First-principles data

Task: estimate the r²SCAN result for BaLaMg2Ru (P4/mmm, no. 123).
Answer: mean interband ε2 from 800 to 2500 nm 19

Q: What does r²SCAN give for Ca2AuGa7 (P-4m2)?
A: The mean interband ε2 from 800 to 2500 nm is 27.

Q: What does r²SCAN give for La3Pt2Ga9 (Immm, no. 71)?
A: The mean interband ε2 from 800 to 2500 nm is 38.

Q: What does r²SCAN give for Ca2AuZn4Ge3 (P-4m2, no. 115)?
A: The mean interband ε2 from 800 to 2500 nm is 18.